Calculated properties

Task: estimate the DFT (PBEsol) result for La4Pt in P2/m, no. 10.
Answer: density of states within about 0.2 eV of the Fermi energy 1.387 states/eV per atom, polycrystalline shear modulus in the Voigt-Reuss-Hill approximation 8.53 GPa, modulus of elasticity (Hill average) 23.19 GPa, Poisson's ratio from the Hill-averaged bulk and shear moduli 0.359, speed of sound (longitudinal, polycrystalline) 2.268 km/s and speed of sound (shear waves, polycrystal) 1.062 km/s

Task: estimate the r2SCAN + spin-orbit coupling result for holes in AlScSe3 in Ama2, no. 40.
Answer: thermopower S with 1e+18 carriers/cm³ at 300 K 472 μV K⁻¹, thermopower S with 1e+19 carriers/cm³ at 300 K 279 μV K⁻¹, thermopower S with 1e+20 carriers/cm³ at 300 K 110 μV K⁻¹ and thermopower S with 1e+21 carriers/cm³ at 300 K 32 μV K⁻¹

Task: estimate the r2SCAN meta-GGA result for CaMg3O12Si4 in C2, no. 5.
Answer: Kurtz–Perry effective second-harmonic generation coefficient d_KP 0.24 pm/V, largest second-harmonic generation d coefficient for all-parallel polarisations 0.36 pm/V and Miller's delta 0.043 pm/V

Task: estimate the r2SCAN meta-GGA result for CuNi3Pt4 in P4/mmm, no. 123 (uniaxial strain ∥ [001]: +3%).
Answer: density of states within about 0.2 eV of the Fermi energy 0.916 states/eV per atom, spin polarisation of the electronic states near the Fermi level -59.07 % and largest local magnetic moment (spin contribution) 1.006 μB

Q: What does r2SCAN+rVV10 give for amorphous germanium titanium gallium tantalum oxide (Ge0.4Ti0.27Ga0.25Ta0.08O1.915) (remark: a learned potential made the glass)?
A: The density is 4.482 g/cc, the Young's modulus of elasticity is 72.056 GPa, the ⟨CN_cation⟩ is 4.628, the average bond distance is 1.849 Å and the formation energy is -2.308 eV per atom.

Q: What does r2SCAN+rVV10 shifted to the HSE06 gap give for RbMnScTe3 in Cmcm?
A: The theoretical absorption edge offset above E_g is 0.15 eV, the photon energy hν at the 10 per micron onset of direct absorption is 2.29 eV, the linear absorption coefficient (direct transitions, 589 nm) is 2.6 per μm and the maximum theoretical PV efficiency for a 0.5-micrometer-thick absorber (direct absorption only) is 20.1 %.

Q: What does r2SCAN meta-GGA give for cubic Laves phase Co2Y?
A: The enthalpy of formation is -0.1 eV per atom.

Q: What does r2SCAN meta-GGA give for La4Zn3 in R-3m, no. 166?
A: The volume per atom is 29 Å3/atom.

Task: estimate the HSE06 hybrid DFT result for SiTi2 in P4/nmm, no. 129.
Answer: volume per atom 16 Å3/atom

Q: What does r2SCAN with HSE06 band edges give for the InAs(001)–Bi interface (remark: this method failed a lab check: a barrier's change between two contacts on one III–V crystal; this method failed a lab check: a barrier's change between two nitrides or other such compounds on Si or Ge)?
A: The Φ_Bn is -0.19 eV and the Φ_Bp is 0.44 eV.

Task: estimate the r2SCAN meta-GGA result for AlCo4Hf in F-43m, no. 216.
Answer: mean Bader effective charge Q_B of Hf 1.51 e, mean Bader effective charge Q_B of Co -0.65 e and mean Bader effective charge Q_B of Al 1.09 e

Q: What does r2SCAN+rVV10 give for I41/amd Mo2N(101) on R-3m YOF(0001) (remark: this method failed a lab check: work of separation)?
A: The W_sep is 0.823 J m-2.

Task: estimate the r2SCAN+rVV10 result for the MoB(001)/BP(110) interface (remark: this method failed a lab check: work of separation).
Answer: W_sep 2.67 J m-2

Task: estimate the HSE06 hybrid DFT result for Ga2MgN4Si in I-42m, no. 121.
Answer: theoretical minimum vertical gap between the valence and conduction bands 4.42 eV and theoretical band gap including spin-orbit coupling 4.24 eV

Task: estimate the r2SCAN meta-GGA result for Rh6V3W in P21/m, no. 11.
Answer: enthalpy of formation -0.3 eV per atom

Q: What does r2SCAN meta-GGA give for Ba3Ga8 in Immm?
A: The incompressibility is 45 GPa.

Q: What does r2SCAN+U+rVV10 give for F12MnSb2 in P-1, no. 2?
A: The size of the Sb NMR quadrupolar coupling C_Q is 62.7 MHz and the highest zero-field quadrupole resonance frequency of the Sb nuclei is 18.6 MHz.

Task: estimate the PET-MAD-S 1.6+D3(BJ) (machine-learned potential) result for Br6Mo in P-31m, no. 162 (P = 1.5 GPa).
Answer: lowest ω_opt(Γ) (< 0 if imaginary) 55.89 cm^-1

Q: What does r2SCAN+U give for O12Sr4Ta3V in Im-3m, no. 229?
A: The average interband ε₂ between 800 and 2500 nm is 3.8.

Q: What does r2SCAN+rVV10 give for Br3IrLa6Pt2 in C2/m, no. 12?
A: The spectral reflectance R(λ) at 450 nm is 26 %, the spectral reflectance R(λ) at 550 nm is 25 %, the spectral reflectance R(λ) at 633 nm is 34 % and the spectral reflectance R(λ) at 650 nm is 37 %.

Q: What does r2SCAN+D3(BJ) give for I_Se (site 1 of 2) in ordered MoS1.5Se0.5 in R3m, no. 160 (1 out of 6)?
A: The substitutional energy is 1.8 eV.

Q: What does r2SCAN meta-GGA give for Ce2PO2 in P-3m1?
A: The dip position in the reflection spectrum is 610 nm and the reflectance at the local minimum of the reflection spectrum is 33 %.

Q: What does r2SCAN meta-GGA give for Al2BPAs2 in P3m1 (at 3 GPa)?
A: The lowest ω_opt(Γ) (< 0 if imaginary) is 67.23 cm^-1, the direction-averaged lattice contribution to the thermal conductivity at 300 K is 18.19 W m⁻¹ K⁻¹, the lattice contribution to the thermal conductivity normal to the c axis at 300 K is 17.46 W m⁻¹ K⁻¹, the c-axis component of the lattice thermal conductivity tensor at 300 K is 19.66 W m⁻¹ K⁻¹ and the isotopically pure lattice thermal conductivity κ_pure at 300 K, averaged over x, y and z is 18.21 W m⁻¹ K⁻¹.

Task: estimate the HSE06 hybrid DFT result for C on O's site in amorphous In2O3 (mean over sites) (remark: this method failed its lab check; a learned potential made the glass; only 1 of 6 sites gave a value; it probably ionises further).
Answer: (0/+2) defect level above the top of the valence band 2.91 eV and (0/+2) defect level below the bottom of the conduction band -0.80 eV

Q: What does r2SCAN+rVV10 give for Br4F2Rb2Tc in C2/m, no. 12?
A: The enthalpy of formation is -1.8 eV per atom.

Q: What does r2SCAN+rVV10 give for Br6LiSnTl in P-31c, no. 163?
A: The in-plane (ab) hole effective mass is 1.1 m_0 and the hole effective mass along the c axis is 0.51 m_0.

Task: estimate the HSE06 hybrid DFT result for In2OSi in R-3m, no. 166.
Answer: incompressibility 80 GPa

Q: What does r2SCAN meta-GGA give for AgAu5Mg3 in P63/mcm, no. 193?
A: The σ_abs/V for a small spherical nanoparticle in water at λ = 400–700 nm is 20 μm²/μm³ and the σ_abs/V for a small spherical nanoparticle in water at λ = 700–1350 nm is 1.8 μm²/μm³.

Task: estimate the r2SCAN meta-GGA result for EuO8ThV2 in I-4m2, no. 119.
Answer: minimum V–O interatomic distance 1.72 Å, minimum Th–O interatomic distance 2.38 Å and minimum Eu–O interatomic distance 2.43 Å

Q: What does r2SCAN meta-GGA give for VIr3 in Pm-3m?
A: The SC transition temperature (mu star = 0.10) is 0.00 K and the SC transition temperature (mu star = 0.16) is 0.00 K.

Q: What does r2SCAN meta-GGA give for Ga2GeLa in P4/mmm, no. 123?
A: The electron occupation of the 5d subshell per lanthanum atom is 2.5, the centroid of the occupied La 5d PDOS (E_F = 0) is -2.76 eV, the electron occupation of the 4f subshell per lanthanum atom is 0.2, the centroid of the occupied La 4f PDOS (E_F = 0) is -1.42 eV, the electron occupation of the 4s subshell per gallium atom is 1.2 and the centroid of the occupied Ga 4s PDOS (E_F = 0) is -5.62 eV.

Task: estimate the r2SCAN+rVV10 result for the Cu(100)/LaPb3(100) interface.
Answer: W_sep 2.28 J m-2, shortest film–substrate distance 2.81 Å and Φ(film) − Φ(substrate) 1.26 eV